[r2SCAN] amorphous W53B37N5Ta5 (remark: a learned potential made the glass): Kubo-Greenwood resistivity at 300 K = 176 μΩ cm